At the DFT (PBEsol) level, In4AlP2As3 (space group R3m) shows a Θ_D (elastic) of 280.5 K.
According to r2SCAN+rVV10, a D03 Fe₃Si(111)/rhombohedral Bi₂Te₃(0001) stack has a shortest film–substrate distance of 2.58 angstrom.
At the PBEsol against the same mixture relaxed again level, Pt2 Sn2 Ta1 Y1 (space group I4̄2d, No. 122) (compare: mixture) shows an energy above the competing phase assemblage at the GGA-PBEsol level of -42 meV/atom.
According to r2SCAN with HSE06 band edges, N_O in Ba1 La2 O5 Pt1 (space group P4/mbm, No. 127) (site 8k at 0.36 0.86 0.25) has a no-phonon line energy for electron trapping by the defect in charge state 0 of 2.25 eV, a Franck–Condon shift for electron capture at charge 0 of 0.76 eV, an average vibrational quantum for electron capture by a centre of charge 0 of 58 meV, a lower-bound estimate of the Huang–Rhys parameter S for electron trapping in charge state 0 of 13.2, a classical barrier for nonradiative electron capture in the 0 charge state of 0.73 eV and a luminescence band maximum for radiative capture of an electron by the defect with charge 0 of 1.49 eV.
At the r2SCAN+rVV10 level, a tetragonal ZnSnAs₂(101)/tetragonal ZnSnP₂(101) stack, lattice match 3 shows a work of separation W_sep of 1.80 J m-2, a shortest cross-interface distance d_min of 2.34 angstrom and an interface dipole energy of -0.12 eV.
According to hybrid DFT (HSE06), SiSn (space group Pnnm) has a theoretical direct gap E_g,dir of 0.724 eV.
At the DFT (r2SCAN) level, V_La× in La1 Ru2 Si2 (space group I4/mmm, No. 139) (La-rich) shows an energy of formation of 5.00 eV.
At the r2SCAN+U level, V_O× in La2 Mg1 Mn1 O6 (space group R3̄, No. 148) (O-rich) shows a change in net magnetisation of 0.0 Bohr magnetons.
According to DFT (r2SCAN), Ba2 O4 Sc1 (space group I4/mmm, No. 139) has a mean atomic volume of 16.6 Å³/atom.
At the DFT (r2SCAN) level, S2 Si1 (space group Pna2₁, No. 33) (at 600 K) shows a median MFP of heat-carrying phonons of 21 nm, a median speed of heat-carrying phonons of 2.8 km s⁻¹ and a median τ of heat-carrying phonons of 6.6 ps.
At the r2SCAN+rVV10 level, Cu2 In1 Te3 (space group Imm2, No. 44) shows a hyperbolic spectral bandwidth Δ(ħω) of 0.00 eV and an average interband dielectric loss factor ε″ over the 800–2500 nm band of 8.1.
According to BEEF-vdW, LiNbO3-type ZnSnO3 (space group R3c) (+0.75% biaxial strain in the (11-20) plane) (remark: doubtful) has a hole effective mass m_h* harmonically averaged over directions of 2.759 m₀.